Computed values

Formula & Space group & Method & Cell volume [Å³] & Number of atoms in the cell \\
\hline
Ta2O5 & Cmmm & RPBE & 200.1 & 14 \\